Simulation summary

C₁₆H₂₂La₂O₁₄P₄ (space group P-1, triclinic) by r2SCAN+rVV10 -> C45 4.7 GPa, C46 2.5 GPa, C56 -0.9 GPa
MgSc2Hf3N6 (space group C2/m) by r2SCAN meta-GGA -> C11 452 GPa, C12 111 GPa, C13 121 GPa, C22 485 GPa, C23 107 GPa, C33 454 GPa
La₄PdGa₃ (space group Pmm2, orthorhombic) by r2SCAN meta-GGA -> C11 77.7 GPa, C12 36.1 GPa, C13 38.3 GPa, C22 78.4 GPa, C23 47.9 GPa, C33 82.7 GPa
Bi₂InO₄F (space group C2/m, monoclinic) by r2SCAN meta-GGA (remark: elastically unstable) -> C46 32.8 GPa
CsCrBr₃ (space group C2/c, monoclinic) by r2SCAN+U+rVV10 -> C11 33.4 GPa, C12 12.5 GPa, C13 7.6 GPa, C22 35.3 GPa, C23 7.6 GPa, C33 36.9 GPa
Ba₃CuRu₂O₉ (space group P2₁/m, monoclinic) by r2SCAN meta-GGA -> C44 34.9 GPa, C55 55.1 GPa, C66 44.7 GPa, C15 3.6 GPa, C25 -0.2 GPa, C35 -3.8 GPa
Ca₅N₂S₂ (space group C2/m, monoclinic) by r2SCAN meta-GGA -> C44 46.9 GPa, C55 43.8 GPa, C66 43.7 GPa, C15 -3.8 GPa, C25 -4.6 GPa, C35 15.1 GPa
ScIn₂VO₆ (space group R3, rhombohedral) by r2SCAN+U -> C11 311 GPa, C12 170 GPa, C13 126 GPa, C33 248 GPa, C44 44.1 GPa, C14 17.9 GPa
Ti₃MnC₂As₂ (space group P3m1, trigonal) by r2SCAN meta-GGA -> C11 256 GPa, C12 115 GPa, C13 119 GPa, C33 296 GPa, C44 154 GPa, C14 4.8 GPa
Zr₄GeC₂Sb (space group P-6m2, hexagonal) by r2SCAN meta-GGA -> C11 210 GPa, C12 111 GPa, C13 108 GPa, C33 250 GPa, C44 106 GPa
C₁₂H₁₂O₆P₂Pb (space group C2/c, monoclinic) by r2SCAN+rVV10 -> C46 0.3 GPa
CuCrV4O12 (space group C2) by r2SCAN+U -> C44 29.0 GPa, C55 34.7 GPa, C66 46.0 GPa, C15 -1.1 GPa, C25 -5.4 GPa, C35 -2.5 GPa
ZrNbAl₆ (space group P4/mmm, tetragonal) by r2SCAN meta-GGA -> C11 233 GPa, C12 96.6 GPa, C13 46.5 GPa, C33 254 GPa, C44 109 GPa, C66 145 GPa
Sr₃Ga₄Sn₂ (space group C2/m, monoclinic) by r2SCAN meta-GGA -> C44 35.3 GPa, C55 37.5 GPa, C66 37.8 GPa, C15 -6.4 GPa, C25 -7.4 GPa, C35 -14.9 GPa
ScTi₅N₄ (space group C2/m, monoclinic) by r2SCAN meta-GGA -> C46 -11.6 GPa
NiCuAl (space group Cmcm, orthorhombic) by r2SCAN meta-GGA -> C44 50.9 GPa, C55 139 GPa, C66 125 GPa
C₆H₆CdCl₂N₄ (space group P2₁/c, monoclinic) by r2SCAN+rVV10 -> C46 1.0 GPa
Ba6Pt2AuN (space group R3) by r2SCAN meta-GGA -> C15 -3.7 GPa
C₃₈H₃₂As₂ (space group C2, monoclinic) by r2SCAN+rVV10 -> C44 3.2 GPa, C55 1.2 GPa, C66 6.2 GPa, C15 0.8 GPa, C25 0.7 GPa, C35 0.5 GPa
W₂NiIr (space group Pmm2, orthorhombic) by r2SCAN meta-GGA -> C11 587 GPa, C12 182 GPa, C13 198 GPa, C22 594 GPa, C23 209 GPa, C33 529 GPa
Zr₃RhPt₂Zn₂Al (space group Amm2, orthorhombic) by r2SCAN meta-GGA -> C11 163 GPa, C12 144 GPa, C13 146 GPa, C22 234 GPa, C23 122 GPa, C33 228 GPa
Sc5Mg4Ti (space group P4/mmm) by r2SCAN meta-GGA -> C11 105 GPa, C12 11.4 GPa, C13 46.6 GPa, C33 70.8 GPa, C44 57.9 GPa, C66 18.0 GPa
Co3Sb4O6F6 (space group R3) by r2SCAN+U and HSE06 -> C15 1.8 GPa
Ag₂SnSbTe₄ (space group P2/m, monoclinic) by r2SCAN+rVV10 -> C46 8.8 GPa